compound & symmetry & case & method & γ_surf [J m-2] \\
\hline
WTi3C4 & I4/mmm, No. 139 & (100)-oriented surface, 10.7 Å thick layer & DFT (PBEsol) & 1.74 \\